Calculated properties

Calculations on Zr2V2C3N [R-3m, #166] with HSE yield a cell volume V (hexagonal axes, 24 atoms) of 252.6 Å³.